r2SCAN with HSE06 band edges run on M'-LuTaO4 (P2/c), N on O's site, site 4g at 0.27 0.43 -0.0 (remark: further charges may be stable) finished: ZPL energy for electron capture by the 0 charge state = 3.85 eV, relaxation energy E_rel (electron capture, initial charge 0) = 1.17 eV, average vibrational quantum for electron capture by a centre of charge 0 = 57 meV, Huang–Rhys factor (lower bound) for electron capture in the 0 charge state = 20.5, luminescence peak if a centre of charge 0 captures an electron radiatively = 2.68 eV
r2SCAN+rVV10 run on cubic Ti3AlN(110) grown on tetragonal PbTiO3(100) finished: shortest film–substrate distance = 1.98 Å, interface dipole = -0.10 eV
r2SCAN+rVV10 with HSE06 band edges run on cubic NaI(100)/tetragonal Cu2ZnGeS4(001) finished: valence band discontinuity ΔE_v (positive if higher in NaI) = -1.28 eV, conduction band discontinuity ΔE_c (positive if higher in NaI) = 1.53 eV
r²SCAN run on orthorhombic ScPtAl (Pnma) finished: mean formation energy of a set of vacancies = 1.94 eV
r2SCAN+rVV10 run on monoclinic Lu3Se2S2 (C2/m) finished: cell volume per atom = 23.3 Å³/atom
r2SCAN+rVV10 shifted to the HSE06 gap run on orthorhombic NbO(N2H6)F5·H2O (Pnma) finished: refractive index for 589 nm light polarised parallel to the a-axis = 1.63, b-axis refractive index at 589 nm = 1.58, refractive index n_c at 589 nm = 1.62
r²SCAN run on hexagonal MgTi4AlC2 (P-6m2) finished: density ρ = 3.782 g cm⁻³, mean nearest-neighbour distance = 2.323 Å, cell parameter a = 3.072 Å, lattice parameter c = 14.33 Å, average of the 3 shortest interatomic distances from the Ti site = 2.107 Å
r2SCAN shifted to the HSE06 gap run on orthorhombic Rb3AuSi4 (Pmmn) finished: n_∞ = 2.91, optical dielectric constant = 8.45, real refractive index (589 nm) = 3.14, birefringence in the long-wavelength limit = 0.968, birefringence at a wavelength of 589 nm = 1.037, direct absorption onset at α = 1 μm⁻¹ = 1.56 eV
r²SCAN run on monoclinic Na3SmTm2O6 (C2/m) (remark: 4f levels left out) finished: E above hull = 19 meV/atom, density ρ = 6.60 g cm⁻³
r²SCAN run on orthorhombic KRhPaS3 (Cmcm) finished: CIELAB lightness = 59, CIE a* = 2, b* coordinate in CIELAB colour space = 2, chroma (C*_ab) = 3
r2SCAN with HSE06 band edges run on pretulite (scandium orthophosphate), chlorine dopant on an oxygen site (Cl_O), optimal growth conditions for forming the defect finished: ΔH_f (E_F = E_VBM + E_g/2) = 2.88 eV
MS1 run on CrB-type scandium monosilicide, 2 GPa finished: theoretical band gap E_g = 0.00 eV; vs observed: ScSi (Cmcm) at ambient pressure: band gap = 0 eV (metallic, no gap)